formula & symmetry & functional & remark & result \\
\hline
CdPbF4 & P4/mmm & GGA-PBE & - & unit cell volume (6 atoms) 94.41 Å³ \\
Al2Ga3N2P3 & Cm & GGA-PBEsol & - & unit cell volume (20 atoms) 319.2 Å³ \\
Co6Ge2C & P4/mmm & r²SCAN & - & unit cell volume (9 atoms) 97.74 Å³; volume per atom 10.86 Å³ \\
Ni2CoFe & Cm & MACE-MPA-0 (machine-learned potential) & - & unit cell volume 89.38 Å³; number of formula units Z 2 \\
rocksalt NbC & Fm-3m & optB88-vdW & - & unit cell volume (Z = 4) 91.59 Å³ \\
Bi2SnBa2 & Cmc2_1 & GGA-PBEsol & - & unit cell volume (Z = 4) 769.9 Å³; volume per atom 38.50 Å³ \\
Cr3TiO6 & P1 & r²SCAN+U & - & unit cell volume 99.90 Å³; number of atoms in the cell 10; volume per atom 9.990 Å³ \\
Na2PO8Cl & P3 & WC & doubtful: it relaxed to a cell whose proportions differ from the given one's by over 8% & unit cell volume (12 atoms) 288.9 Å³ \\
clinopyroxene MgCaSi2O6 & - & r²SCAN & - & unit cell volume (Z = 4) 438.0 Å³ \\
Ti2C & Fd-3m & r²SCAN & - & unit cell volume 640.8 Å³; number of atoms in the cell 48 \\
S2I2 & C2 & r²SCAN & - & unit cell volume (8 atoms) 334.2 Å³ \\
In2NiZr6 & P-62m & SevenNet-l3i5 (machine-learned potential) & - & unit cell volume (9 atoms) 196.4 Å³ \\
ZnCa2Ge2 & C2/m & r²SCAN & - & unit cell volume (Z = 4) 442.0 Å³; volume per atom 22.10 Å³ \\
hexagonal TiZnO3 & - & GGA-PBE & - & unit cell volume (hexagonal axes) 320.4 Å³; number of atoms in the cell 30 \\
Na7Li & Fm-3m & r²SCAN & - & unit cell volume 1140 Å³; number of formula units Z 4; volume per atom 35.63 Å³ \\
Na2PdSe2 & Cmc21 & PET-OMat-S (machine-learned potential) & - & unit cell volume 465.3 Å³; number of atoms in the cell 20 \\
BiCs2F6 & P-3m1 & HSE & - & unit cell volume 192.9 Å³; number of atoms in the cell 9; volume per atom 21.43 Å³ \\
Hf2SSe3 & P21/m & rVV10 & - & unit cell volume (12 atoms) 301.1 Å³ \\
NiSi2 & Fm-3m & GGA-PBEsol & - & unit cell volume (12 atoms) 157.8 Å³; volume per atom 13.15 Å³ \\
Ba2SeH2 & I4/mmm & PET-OMAD-S (machine-learned potential) & - & unit cell volume 232.5 Å³; number of atoms in the cell 10 \\
Ge2Si3 & R-3m & PET-OMat-S (machine-learned potential) & - & unit cell volume (hexagonal axes, 30 atoms) 648.9 Å³ \\
triclinic CaSi2O5 & - & r²SCAN+rVV10 & - & unit cell volume 326.1 Å³; number of formula units Z 4 \\
In2ZrY & Fm-3m & TM & - & unit cell volume 377.3 Å³; number of atoms in the cell 16; volume per atom 23.58 Å³ \\
VTiO4 & I-4m2 & GGA-PBE & - & unit cell volume (Z = 2) 136.2 Å³ \\
CaSr2B2N4 & R-3m & r²SCAN & - & unit cell volume (hexagonal axes) 1249 Å³; number of atoms in the cell 81; volume per atom 15.42 Å³ \\
Mo3Ta4 & P6/mmm & r²SCAN & - & unit cell volume 122.0 Å³; number of formula units Z 1; volume per atom 17.43 Å³ \\
InBPAs & P3m1 & GGA-PBEsol & - & unit cell volume (Z = 1) 76.10 Å³ \\
WTiN & P3m1 & RPBE & - & unit cell volume 37.40 Å³; number of atoms in the cell 3 \\
Pt5Cu & Cmmm & EAM (force field) & - & unit cell volume (Z = 2) 171.6 Å³ \\
Sr5P3O12 & P-1 & SevenNet-0 (machine-learned potential) & - & unit cell volume 260.9 Å³; number of atoms in the cell 20; volume per atom 13.04 Å³ \\
U3P3S & C2 & r²SCAN & - & unit cell volume 581.8 Å³; number of formula units Z 4 \\
ZnV3 & Cmmm & HSE & - & unit cell volume 106.2 Å³; number of formula units Z 2; volume per atom 13.28 Å³ \\